{"formula": "R-3c Zr3O(10-11) on Fm-3m NaCl(100)", "xc": "r²SCAN+rVV10", "remark": "this method failed a lab check: work of separation", "W_sep [J/m²]": 0.66}